Calculated properties

| Crystal | Space group | Theory | Remark | Result |
|---|---|---|---|---|
| hexagonal Rb3Mo2Br9 | P6_3/mmc | r2SCAN+U+rVV10 | - | magnetic moment per formula unit 0.00 μB |
| orthorhombic LaRh2B2 | Fddd | DFT-r2SCAN | - | total magnetic moment 0.00 μB/formula unit |
| SrZrN2 | R-3m | r2SCAN+rVV10 | - | magnetic moment 0.00 μB/formula unit |
| tetragonal BaFe2GeSe6 | P42_12 | DFT-r2SCAN | - | magnetic moment per formula unit 0.00 μB |
| orthorhombic ScNiSi | Pnma | DFT-r2SCAN | - | net magnetisation per formula unit 0.00 μB |
| V9Se8 | P1 | DFT-r2SCAN | - | net magnetic moment 0.00 μB per formula unit |
| In2CrPuO8 | Cmmm | r2SCAN+U | - | total spin moment 4.00 μB/formula unit |
| tetragonal In2SbAs | I-42d | r2SCAN+rVV10 | - | total magnetic moment 0.00 μB per formula unit |
| rocksalt ytterbium monoxide | - | r2SCAN+rVV10 | - | magnetic moment 0.00 μB per formula unit |
| tetragonal Ba2CuAuO4 | P4/mmm | PBEsol+D3(BJ) | - | total magnetic moment 0.00 μB/formula unit |
| monoclinic SrIr2O5 | Pm | DFT-r2SCAN | the magnetic order is undecided | magnetic moment 0.39 μB per formula unit |
| Zr8CN2 | C2/m | DFT-r2SCAN | - | total spin moment 0.00 μB/formula unit |